compound  symmetry  theory  conduction-band spin splitting [meV]
W2MoSe6  P-6m2  r2SCAN + spin-orbit coupling  55